Sr2AgAuP2 (P-6m2, hexagonal) by r²SCAN => energy above hull 2 meV/atom, cohesive energy 3.74 eV/atom, states at Fermi level 0.011 per eV per atom, unenhanced Sommerfeld coefficient 0.18 mJ/(mol K²), density 6.46 g/cm³, formation energy with spin-orbit coupling -0.973 eV/atom
La2MnPt9 (P4/mmm, tetragonal) by r²SCAN => energy above hull 163 meV/atom, cohesive energy 5.91 eV/atom, states at Fermi level 0.72 per eV per atom, unenhanced Sommerfeld coefficient 20.3 mJ/(mol K²), density 16.49 g/cm³, formation energy with spin-orbit coupling -0.674 eV/atom
Hf5Co2Te2 (Cmcm, orthorhombic) by r²SCAN => energy above hull 45 meV/atom, cohesive energy 5.62 eV/atom, states at Fermi level 0.54 per eV per atom, unenhanced Sommerfeld coefficient 11.52 mJ/(mol K²), density 11.52 g/cm³, formation energy with spin-orbit coupling -0.524 eV/atom
Hf2TiPdN (P4/mmm, tetragonal) by r²SCAN => energy above hull 104 meV/atom, cohesive energy 6.32 eV/atom, states at Fermi level 0.41 per eV per atom, unenhanced Sommerfeld coefficient 4.80 mJ/(mol K²), density 11.11 g/cm³, formation energy with spin-orbit coupling -1.058 eV/atom
HfZr12Al3 (P4/mmm, tetragonal) by r²SCAN => energy above hull 34 meV/atom, cohesive energy 5.54 eV/atom, states at Fermi level 0.97 per eV per atom, unenhanced Sommerfeld coefficient 36.5 mJ/(mol K²), density 6.51 g/cm³, formation energy with spin-orbit coupling -0.205 eV/atom
Nd2MoC2 (P42/mnm) by r²SCAN => energy above hull 0.0 meV/atom, states at Fermi level 0.42 per eV per atom, unenhanced Sommerfeld coefficient 4.95 mJ/(mol K²), density 7.70 g/cm³
Pd6Ag5Au (Cmmm, orthorhombic) by r²SCAN => energy above hull 15 meV/atom, cohesive energy 3.60 eV/atom, states at Fermi level 0.39 per eV per atom, unenhanced Sommerfeld coefficient 11.0 mJ/(mol K²), density 11.87 g/cm³, formation energy with spin-orbit coupling -0.072 eV/atom
CeU3O8 (Cmmm, orthorhombic) by r2SCAN+U => energy above hull 0.0 meV/atom, states at Fermi level 0.09 per eV per atom, unenhanced Sommerfeld coefficient 2.5 mJ/(mol K²), density 9.93 g/cm³